First-principles data

Formula & Space group & System & Functional & Remark & Result \\
\hline
orthorhombic YCoAl & Pnma & - & DFT-r2SCAN & - & maximum spin moment within an atomic sphere 0.96 μ_B \\
tetragonal Sc$_{2}$Ni$_{3}$IrGe$_{4}$ & P-4m2 & - & DFT-r2SCAN & - & mean Bader basin volume V$_{Bader}$ of Sc 11.5 Å3; mean Bader basin volume V$_{Bader}$ of Ni 14.1 Å3; mean Bader basin volume V$_{Bader}$ of Ir 21.1 Å3; mean Bader basin volume V$_{Bader}$ of Ge 16.3 Å3 \\
trigonal Cu$_{4}$Al & P-3m1 & - & DFT-PBEsol & - & average DOS within approximately ±0.2 eV of the Fermi level 0.325 states/eV per atom \\
CaZn3Ga2 & C2/m & - & DFT-r2SCAN & - & CIE L* 81; color coordinate a* 1; CIELAB yellow-blue coordinate b* -1; CIELAB chroma C* 1 \\
monoclinic Ba$_{2}$PbWO$_{6}$ & C2/m & - & DFT-PBEsol & - & density 7.966 g/cm3; average nearest-neighbor distance ⟨d$_{NN}$⟩ 2.129 Å; a-axis lattice constant 10.38 Å; lattice constant b 6.002 Å; unit cell dimension c 6.178 Å; β angle of the conventional unit cell 124.4 deg \\
monoclinic CaPO$_{3}$ & P2$_{1}$/c & at 600 K & DFT-r2SCAN & - & upper cut-off frequency enclosing 50% of the integrated spectral thermal conductivity κ(ω) 56 cm^-1; upper cut-off frequency enclosing 90% of the integrated spectral thermal conductivity κ(ω) 161 cm^-1 \\
tetragonal indium(I) fluoride (InF) & P4/nmm & - & r²SCAN+rVV10 & - & mean Bader basin volume V$_{Bader}$ of In 23.6 Å3; mean Bader basin volume V$_{Bader}$ of F 13.3 Å3 \\
rhombohedral potassium bismuth disulfide (KBiS$_{2}$) & R-3m & - & r²SCAN+rVV10 & - & K-projected ⟨ω$_{ph}$⟩ 126 cm^-1; Bi-projected ⟨ω$_{ph}$⟩ 74 cm^-1; S-projected ⟨ω$_{ph}$⟩ 189 cm^-1 \\
Na3Bi2ScS6 & C2/m & - & DFT-r2SCAN & - & non-SOC r2SCAN band gap 2.24 eV \\
orthorhombic Sc$_{7}$S & Cmcm & - & DFT-r2SCAN & metallic, and in good metals electrons carry most of the heat & B/G 1.66; longitudinal speed of sound 6.04 km s⁻¹; v$_{t}$ 3.49 km s⁻¹; mean sound velocity v$_{m}$ 3.87 km s⁻¹; Debye temperature (Θ$_{D}$) 408 K; minimum lattice thermal conductivity κ$_{min}$ 0.91 W/(m·K) \\
triclinic Ga$_{2}$SiO$_{3}$ & P1 & - & DFT-r2SCAN & - & E$_{form}$ -2.04 eV atom⁻¹ \\
hexagonal Na$_{6}$AgAuO$_{2}$ & P-6m2 & - & DFT-HSE06 & - & lowest zone-center optical phonon frequency (negative if imaginary) -34.23 cm^-1 \\
trigonal CsYMgI$_{6}$ & P312 & - & r²SCAN+rVV10 & - & convex hull distance ΔE$_{hull}$ 48 meV per atom; cohesion energy 3.24 eV atom⁻¹; density 3.89 g/cm3; formation enthalpy with spin-orbit coupling -1.479 eV atom⁻¹ \\
GaTe2O4F3 & C2/c & - & HSE06+D3 & - & E$_{form}$ -1.65 eV atom⁻¹ \\
monoclinic Mg$_{4}$PdAg$_{5}$ & C2/m & - & DFT-r2SCAN & - & imaginary dielectric function ε$_{2}$ (interband only) at 3 eV 6.1; imaginary dielectric function ε$_{2}$ (interband only) at 5 eV 3.3 \\
Mg6ZrO8 & Fm-3m & - & vdW-DF2 & - & Hill shear modulus 82.94 GPa; polycrystalline Young's modulus (Hill) 202.5 GPa; elastic tensor component C$_{11}$ 190.0 GPa; elastic tensor component C$_{12}$ 86.05 GPa; elastic tensor component C$_{44}$ 113.5 GPa \\
tetragonal Ta$_{3}$W$_{3}$N$_{4}$ & P4mm & - & DFT-r2SCAN & - & E$_{form}$ -0.76 eV atom⁻¹ \\
orthorhombic Zr$_{2}$TiIr$_{2}$In$_{3}$ & Amm2 & - & DFT-r2SCAN & - & mean Bader basin volume V$_{Bader}$ of Zr 14.0 Å3; mean Bader basin volume V$_{Bader}$ of Ti 10.8 Å3; mean Bader basin volume V$_{Bader}$ of Ir 24.1 Å3; mean Bader basin volume V$_{Bader}$ of In 22.6 Å3 \\
tetragonal RuPd$_{8}$ & I4/mmm & - & DFT-r2SCAN & - & unscreened Drude ħω_p 5.74 eV; first (lowest) plasmon energy 7.92 eV; localised surface plasmon Q factor (−ε$_{1}$/ε$_{2}$) for 633 nm light 0.75; solar absorptance at zero transmittance 26 %; visible transmittance T$_{vis}$ at a film thickness of 10 nm 17 %; hyperbolic window width 0.00 eV \\
monoclinic ZnTi(BO$_{3}$)$_{2}$ & P2$_{1}$/c & - & DFT-r2SCAN & - & vibrational free energy at 50 K 98 meV per atom; vibrational free energy at 100 K 97 meV per atom; vibrational free energy at 200 K 91 meV per atom; vibrational free energy at 298 K 80 meV per atom; vibrational free energy at 600 K 13 meV per atom; vibrational free energy at 1000 K -125 meV per atom \\
Sb2STe2 & P2/m & - & rev-vdW-DF2 & - & avg. distance from S to its 3 NNs 2.711 Å \\
BSi2As & I-42d & +1.5% biaxial strain in the (001) plane & DFT-r2SCAN & without LO-TO splitting & highest-frequency Γ mode without LO–TO splitting 735 cm^-1 \\
orthorhombic TiGeO$_{4}$ & Cmmm & on the lattice of HfGeO4 & PET-OMAD-S (machine-learned potential) & - & lowest zone-center optical phonon frequency (negative if imaginary) -133.8 cm^-1 \\
rhombohedral YAgTe$_{2}$ & R-3m & - & DFT-HSE06 & - & calculated E$_{gap}$ 1.73 eV \\
beta-MoGe2 & I4/mmm & - & HSE06 + spin-orbit coupling & - & σ$_{a}$/τ (undoped, 300 K) 69 ×10¹⁸ per Ω m s; σ$_{a}$/τ (undoped, 600 K) 71 ×10¹⁸ per Ω m s; σ$_{a}$/τ (undoped, 900 K) 74 ×10¹⁸ per Ω m s; intrinsic electrical conductivity in the c direction divided by the relaxation time at 300 K 88 ×10¹⁸ per Ω m s; intrinsic electrical conductivity in the c direction divided by the relaxation time at 600 K 91 ×10¹⁸ per Ω m s; intrinsic electrical conductivity in the c direction divided by the relaxation time at 900 K 100 ×10¹⁸ per Ω m s \\
Cu4AgBi & F-43m & - & DFT-r2SCAN & - & DOS at the Fermi level 0.16 per eV per atom \\
monoclinic CaAuInAl & C2/m & - & DFT-r2SCAN & - & 11 component of the elastic stiffness tensor in Voigt notation 120 GPa; 12 component of the elastic stiffness tensor in Voigt notation 44.3 GPa; 13 component of the elastic stiffness tensor in Voigt notation 36.6 GPa; 22 component of the elastic stiffness tensor in Voigt notation 130 GPa; 23 component of the elastic stiffness tensor in Voigt notation 60.3 GPa; 33 component of the elastic stiffness tensor in Voigt notation 106 GPa \\
trigonal ZnCoO$_{2}$ & P3m1 & - & r²SCAN+U & - & rigidity modulus 38 GPa; Young modulus 105 GPa \\
KZrF5·H2O & P21/c & - & r²SCAN shifted to the HSE06 gap & - & principal refractive index at 589 nm (43° from a) 1.48; n (E ∥ b, λ = 589 nm) 1.49; principal index of refraction at λ = 589 nm with vibration direction 34° from c 1.51 \\
triclinic LaNiO$_{2}$(O$_{2}$) & P-1 & at 600 K & r²SCAN+U & - & a-axis phonon thermal conductivity κ$_{ph}$ 3.6 W/(m·K); lattice thermal conductivity along [010] 3.4 W/(m·K); c-axis lattice thermal conductivity 2.8 W/(m·K) \\
La3Cu4Al4 & I-43m & on the lattice of La3Cu4Sn4 & DFT-PBEsol & - & average DOS within approximately ±0.4 eV of the Fermi level 0.543 states/eV per atom \\
cubic Cs$_{2}$ZrW$_{3}$O$_{12}$ & P4$_{3}$32 & - & a learned potential, on slabs that it relaxed and DFT didn't & - & area-weighted surface energy of the Wulff shape (MLIP-relaxed slabs, no DFT relaxation) 0.78 J/m2; area fraction of the dominant facet family in the Wulff shape (MLIP-relaxed slabs, no DFT relaxation) 61 %; flatness of the equilibrium crystal shape from slabs relaxed with a machine-learning potential rather than DFT 1; Wulff shape elongation (MLIP-relaxed slabs, no DFT relaxation) 1; equilibrium morphology sphericity (slabs optimised by ML potential, not by DFT) 0.91 \\